NdSF [P4/nmm], Mg on Nd's site by r2SCAN with HSE06 band edges (remark: further charges may be stable; 4f levels left out) => transition level above valence band (0/-1) 0.42 eV, transition level below conduction band (0/-1) 1.74 eV
orthorhombic In2Se3 [No. 44], H_{i} by r2SCAN+rVV10 with HSE06 band edges => transition level above valence band (+1/0) 1.12 eV, transition level below conduction band (+1/0) 0.01 eV
HfO2 [Pca21], H on O's site, site 4a at 0.23 0.96 0.75 by r2SCAN with HSE06 band edges (remark: further charges may be stable) => transition level above valence band (+1/-1) 4.88 eV, transition level below conduction band (+1/-1) 1.20 eV
Tl2SiS3 [P-1], Tl on S's site, site 2i at 0.13 0.51 0.23 by HSE06 (remark: further charges may be stable) => transition level above valence band (-1/-2) 2.63 eV, transition level below conduction band (-1/-2) 0.01 eV
monoclinic BaZn2(PO4)2 [No. 14], Ba_{i} by HSE06 (remark: further charges may be stable) => transition level above valence band (+2/+1) 4.97 eV, transition level below conduction band (+2/+1) 1.14 eV
rhombohedral KBiS2 [No. 166], Bi_{S} by HSE06 (remark: further charges may be stable) => transition level above valence band (+3/-1) 1.02 eV, transition level below conduction band (+3/-1) 1.12 eV
wurtzite ZnO [No. 186], Cu_{Zn}-Na_{Zn} associate by r²SCAN => transition level above valence band (0/-1) 0.42 eV
γ-Si3N4 [Fd-3m], N vacancy by HSE06 => transition level above valence band (+3/+2) 1.05 eV, transition level below conduction band (+3/+2) 3.70 eV, transition level above valence band (+2/+1) 1.25 eV, transition level below conduction band (+2/+1) 3.50 eV, transition level above valence band (+1/0) 3.93 eV, transition level below conduction band (+1/0) 0.82 eV
SnNb2O6 [C2/c], In on Sn's site by HSE06 => transition level above valence band (+1/0) 1.03 eV, transition level below conduction band (+1/0) 1.47 eV, transition level above valence band (0/-1) 1.33 eV, transition level below conduction band (0/-1) 1.17 eV
orthorhombic CaGa2Se4 [No. 70], Ga_{Se}, site 32h at 0.0 0.09 0.25 by r2SCAN with HSE06 band edges (remark: further charges may be stable) => transition level above valence band (-1/-2) 2.18 eV, transition level below conduction band (-1/-2) 0.85 eV, transition level above valence band (-2/-3) 3.01 eV, transition level below conduction band (-2/-3) 0.02 eV
monoclinic Ca6Sb2AsP [No. 14], O_{Sb} by r2SCAN+rVV10 with HSE06 band edges => transition level above valence band (+1/0) 1.14 eV, transition level below conduction band (+1/0) 0.56 eV, transition level above valence band (0/-1) 1.64 eV, transition level below conduction band (0/-1) 0.06 eV
monoclinic Na4MgTeO6 [No. 5], O_{i} by r2SCAN with HSE06 band edges => transition level above valence band (+1/0) 1.48 eV, transition level below conduction band (+1/0) 3.12 eV